Q: What does r²SCAN give for LaIr2Al3 (Cmcm, no. 63)?
A: The energy above hull (E_hull) is 11 meV atom⁻¹, the cohesive energy is 5.75 eV atom⁻¹, the total DOS at the Fermi energy is 0.41 per eV per atom, the γ_bare is 5.76 mJ/(mol K²), the mass per unit volume is 9.06 g/cm^3 and the formation energy E_f calculated with spin–orbit coupling (SOC) is -0.918 eV atom⁻¹.

Q: What does PBEsol+DMFT give for Ru3Zn (Pmmm, no. 47)?
A: The Sommerfeld constant is 10.768 mJ/(mol K²).

Task: estimate the PET-MAD, harmonic, at constant volume, on a structure that the potential relaxed and DFT didn't result for Cu3CdSbS5 (P-4, no. 81).
Answer: harmonic heat capacity at 298 K by a learned potential 230 J/(mol K)

Q: What does r²SCAN give for Y6NiS4 (Cmcm, no. 63)?
A: The energy above hull (E_hull) is 6 meV atom⁻¹, the cohesive energy is 5.48 eV atom⁻¹, the total DOS at the Fermi energy is 0.46 per eV per atom, the γ_bare is 11.9 mJ/(mol K²) and the mass per unit volume is 4.84 g/cm^3.

Q: What does r²SCAN give for Ag5SiS4 (Pmmn, no. 59)?
A: The energy above hull (E_hull) is 104 meV atom⁻¹, the cohesive energy is 3.32 eV atom⁻¹, the total DOS at the Fermi energy is 0.23 per eV per atom, the γ_bare is 5.5 mJ/(mol K²) and the mass per unit volume is 5.33 g/cm^3.

Q: What does PBEsol+DMFT give for the (110) Ti3AlO surface (Cmcm, no. 63) (5.8 Å thick layer)?
A: The Sommerfeld constant is 17.405 mJ/(mol K²).

Q: What does r2SCAN+rVV10 give for Sr6RhIr (C2/m, no. 12)?
A: The energy above hull (E_hull) is 59 meV atom⁻¹, the cohesive energy is 3.25 eV atom⁻¹, the total DOS at the Fermi energy is 0.61 per eV per atom, the γ_bare is 11.44 mJ/(mol K²), the mass per unit volume is 4.17 g/cm^3 and the formation energy E_f calculated with spin–orbit coupling (SOC) is -0.098 eV atom⁻¹.

Task: estimate the PBEsol+DMFT result for TiSe2 (titanium diselenide) (P4_2/mnm, no. 136).
Answer: Sommerfeld constant 0.561 mJ/(mol K²)

Task: estimate the r2SCAN+rVV10 result for WTe2 (tungsten telluride) (Pmn2_1, no. 31).
Answer: constant-pressure heat capacity at room temperature 72.3 J/(mol K), mass-specific heat capacity at room temperature 0.165 kJ/(kg K) and electronic specific heat C_el 0.3 J/(mol K)

Task: estimate the r2SCAN+rVV10 result for Fr2CuBrCl3 (I4mm, no. 107).
Answer: energy above hull (E_hull) 35 meV atom⁻¹, total DOS at the Fermi energy 0.12 per eV per atom, γ_bare 1.96 mJ/(mol K²), mass per unit volume 5.20 g/cm^3 and formation energy E_f calculated with spin–orbit coupling (SOC) -1.572 eV atom⁻¹

Task: estimate the r²SCAN result for V4Mn2Zn3C3 (C2/c, no. 15).
Answer: energy above hull (E_hull) 120 meV atom⁻¹, cohesive energy 4.68 eV atom⁻¹, total DOS at the Fermi energy 0.52 per eV per atom, γ_bare 14.8 mJ/(mol K²) and mass per unit volume 6.45 g/cm^3

Task: estimate the r2SCAN+rVV10 result for ZrGeTeSe3 (Cmc2_1, no. 36).
Answer: phonon entropy at 50 K 28.2 J/(mol K), phonon entropy at 100 K 81.6 J/(mol K), phonon entropy at 200 K 165.0 J/(mol K), phonon entropy at 298 K 220.8 J/(mol K), phonon entropy at 600 K 322.2 J/(mol K) and phonon entropy at 1000 K 398.4 J/(mol K)

Q: What does PBEsol+DMFT give for Ti7Te (Fm-3m) (on the lattice of Zr7Te)?
A: The Sommerfeld constant is 57.464 mJ/(mol K²).

Task: estimate the r²SCAN result for YMg14Mn (Amm2, no. 38).
Answer: energy above hull (E_hull) 48 meV atom⁻¹, cohesive energy 1.94 eV atom⁻¹, total DOS at the Fermi energy 0.47 per eV per atom, γ_bare 17.6 mJ/(mol K²) and mass per unit volume 2.19 g/cm^3

Task: estimate the r²SCAN result for La2Rh3PdSn2 (P3m1, no. 156).
Answer: energy above hull (E_hull) 38 meV atom⁻¹, cohesive energy 5.14 eV atom⁻¹, total DOS at the Fermi energy 0.52 per eV per atom, γ_bare 9.68 mJ/(mol K²), mass per unit volume 9.01 g/cm^3 and formation energy E_f calculated with spin–orbit coupling (SOC) -0.792 eV atom⁻¹

Task: estimate the r²SCAN result for HfCrMn (Pm, no. 6).
Answer: energy above hull (E_hull) 44 meV atom⁻¹, cohesive energy 4.41 eV atom⁻¹, total DOS at the Fermi energy 0.63 per eV per atom, γ_bare 4.44 mJ/(mol K²), mass per unit volume 9.92 g/cm^3 and formation energy E_f calculated with spin–orbit coupling (SOC) -0.055 eV atom⁻¹

Q: What does r²SCAN give for ScRh7 (Fm-3m)?
A: The energy above hull (E_hull) is 0.0 meV atom⁻¹, the cohesive energy is 5.63 eV atom⁻¹, the total DOS at the Fermi energy is 0.85 per eV per atom, the γ_bare is 16.00 mJ/(mol K²) and the mass per unit volume is 11.22 g/cm^3.

Q: What does r²SCAN give for CoAgZn2 (P4/mmm)?
A: The energy above hull (E_hull) is 52 meV atom⁻¹, the cohesive energy is 2.64 eV atom⁻¹, the total DOS at the Fermi energy is 0.27 per eV per atom, the γ_bare is 2.52 mJ/(mol K²) and the mass per unit volume is 9.00 g/cm^3.

Q: What does r2SCAN+rVV10 give for Ca2Sn3Bi3 (P-62m, no. 189)?
A: The energy above hull (E_hull) is 103 meV atom⁻¹, the cohesive energy is 3.18 eV atom⁻¹, the total DOS at the Fermi energy is 0.34 per eV per atom, the γ_bare is 6.48 mJ/(mol K²), the mass per unit volume is 7.38 g/cm^3 and the formation energy E_f calculated with spin–orbit coupling (SOC) is -0.371 eV atom⁻¹.

Q: What does r²SCAN give for Eu2BN2Br (R-3m, no. 166)?
A: The phonon entropy at 50 K is 29.4 J/(mol K), the phonon entropy at 100 K is 73.8 J/(mol K), the phonon entropy at 200 K is 138.6 J/(mol K), the phonon entropy at 298 K is 184.2 J/(mol K), the phonon entropy at 600 K is 274.2 J/(mol K) and the phonon entropy at 1000 K is 345.6 J/(mol K).

Task: estimate the a learned potential, harmonic, at constant volume, without any electrons' part, on a structure that the potential relaxed and DFT didn't result for TaWSiP (Imm2, no. 44).
Answer: harmonic heat capacity at 298 K by a learned potential 85.6 J/(mol K)

Q: What does r²SCAN give for Ni2RhPd (P4/mmm, no. 123)?
A: The energy above hull (E_hull) is 29 meV atom⁻¹, the cohesive energy is 4.69 eV atom⁻¹, the total DOS at the Fermi energy is 0.94 per eV per atom, the γ_bare is 8.88 mJ/(mol K²) and the mass per unit volume is 10.71 g/cm^3.

Q: What does r2SCAN+rVV10 give for amorphous Zn50Ge25W20Al5 oxide (remark: a learned potential made the glass)?
A: The vibrational contribution to the entropy at room temperature is 2.59 k_B per atom and the E_ZPE is 70.4 meV atom⁻¹.

Task: estimate the PBEsol+DMFT result for HfReIr2Co2Al2 (P-4m2).
Answer: Sommerfeld constant 25.632 mJ/(mol K²)